First-principles data

r2SCAN+rVV10 predicts that Cmcm TiSi2(001) on F-43m CdTe(110) has a d_min (film–substrate) of 2.58 Å and a potential step due to the interface dipole of 0.19 eV.

r2SCAN+rVV10 gives a TiW(110) [bcc (110)]/Li₃N(101̄0) stack a d_min (film–substrate) of 1.97 Å and a potential step due to the interface dipole of 3.24 eV.

r2SCAN+rVV10 predicts that a BaNb₇O₉(001)/PdP₂O₆(010) stack has a d_min (film–substrate) of 2.76 Å.

r2SCAN+rVV10 gives a MoB₂(101̄4)/rhombohedral BaTiO₃(112̄0) stack a d_min (film–substrate) of 1.44 Å and a potential step due to the interface dipole of 1.33 eV.

r2SCAN+rVV10 predicts that a Cu₂CdSnTe₄(101)/InF₃(011̄2) stack has a d_min (film–substrate) of 2.07 Å and a potential step due to the interface dipole of -1.30 eV.

r2SCAN+rVV10 gives a CuSe₂(010)/BaF₂(111) stack a d_min (film–substrate) of 3.00 Å and a potential step due to the interface dipole of 0.312 eV.

r2SCAN+rVV10 gives an YIr₂(110)/GeS(001) stack a d_min (film–substrate) of 2.27 Å and a potential step due to the interface dipole of 0.19 eV.

r2SCAN+rVV10 gives a SnNb₂O₆(100)/trigonal SiO₂(101̄0) stack a d_min (film–substrate) of 1.64 Å and a potential step due to the interface dipole of -2.70 eV.

r2SCAN+rVV10 gives Fm-3m ScS(100) on Pnma YScO3(100) a d_min (film–substrate) of 1.97 Å and a potential step due to the interface dipole of 0.223 eV.

r2SCAN+rVV10 gives P21/m Nb2Se3(10-1) on P-43m Cu3NbSe4(110) a d_min (film–substrate) of 2.35 Å and a potential step due to the interface dipole of 0.04 eV.

r2SCAN+rVV10 gives an Ir(100)/MgO(100) stack a d_min (film–substrate) of 2.23 Å and a potential step due to the interface dipole of 2.18 eV.

r2SCAN+rVV10 predicts that an In(101)/Xe(111) stack has a d_min (film–substrate) of 4.08 Å and a potential step due to the interface dipole of 0.229 eV.

r2SCAN+rVV10 predicts that a HoTl(111)/AlGaN₂(010) [wurtzite (10-10)] stack has a d_min (film–substrate) of 2.24 Å and a potential step due to the interface dipole of -1.24 eV.

r2SCAN+rVV10 predicts that a CuTe(001)/SiGe(110) stack has a d_min (film–substrate) of 2.61 Å and a potential step due to the interface dipole of -0.01 eV.

r2SCAN+rVV10 predicts that a CuSe₂(010)/Nd₂O₃(0001) stack has a d_min (film–substrate) of 2.81 Å and a potential step due to the interface dipole of 0.09 eV.

r2SCAN+rVV10 predicts that a ThTe(110)/BaAu₂P₄(001) stack has a d_min (film–substrate) of 2.77 Å.

r2SCAN+rVV10 predicts that a TmTl(110)/SrZn₂As₂(0001) stack has a d_min (film–substrate) of 2.67 Å and a potential step due to the interface dipole of -0.430 eV.

r2SCAN+rVV10 predicts that an Au(111)/hexagonal CdSe(0001)A stack has a d_min (film–substrate) of 2.89 Å and a potential step due to the interface dipole of 0.405 eV.

r2SCAN+rVV10 gives a CuAl₂(110)/Ag₂SiS₃(101̄) stack a d_min (film–substrate) of 2.31 Å and a potential step due to the interface dipole of -0.50 eV.

r2SCAN+rVV10 gives an AlB2-type YSi₂(101̄1)/cubic GeTe(100) stack a d_min (film–substrate) of 2.49 Å and a potential step due to the interface dipole of -0.11 eV.

r2SCAN+rVV10 gives a V₆Si₅(011)/MgF₂(110) stack a d_min (film–substrate) of 2.07 Å and a potential step due to the interface dipole of 0.169 eV.

r2SCAN+rVV10 gives a Re(101̄0)/TeO₃(112̄0) stack a d_min (film–substrate) of 2.01 Å and a potential step due to the interface dipole of -3.17 eV.

r2SCAN+rVV10 predicts that a SrSi₆N₈(110)/MgCl₂(0001) stack has a d_min (film–substrate) of 3.18 Å.

r2SCAN+rVV10 gives R-3m YOF(0001) on F-43m BP(100), fit 4 a d_min (film–substrate) of 2.88 Å.

r2SCAN+rVV10 gives an YNi₂(111)/SiSe₂(010) stack a d_min (film–substrate) of 2.29 Å and a potential step due to the interface dipole of -1.09 eV.

r2SCAN+rVV10 predicts that Fd-3m SrPd2(111) on R-3 ZnGeO3(0001) has a d_min (film–substrate) of 2.47 Å and a potential step due to the interface dipole of -1.41 eV.

r2SCAN+rVV10 gives Pnma Cr3C2(001) on P31c Si3N4(10-10) a d_min (film–substrate) of 1.83 Å and a potential step due to the interface dipole of -1.35 eV.

r2SCAN+rVV10 predicts that a rhombohedral GeTe(112̄0)/SiO₂(100) [P4₁2₁2] stack has a d_min (film–substrate) of 1.81 Å.

r2SCAN+rVV10 gives Cmcm Pd3Te2(010) on Pnma Sb2S3(101) a d_min (film–substrate) of 2.45 Å and a potential step due to the interface dipole of -0.53 eV.

r2SCAN+rVV10 predicts that P-6m2 WC(11-20) on Pmc21 ScAlN2(100) [wurtzite (11-20)] has a d_min (film–substrate) of 1.50 Å and a potential step due to the interface dipole of 1.05 eV.

r2SCAN+rVV10 gives a Mg(0001)/La₂Hf₂O₇(110) stack a d_min (film–substrate) of 2.02 Å and a potential step due to the interface dipole of 1.86 eV.

r2SCAN+rVV10 predicts that a VN(100)/LaCuO₂(011̄2) stack has a d_min (film–substrate) of 2.04 Å and a potential step due to the interface dipole of 0.82 eV.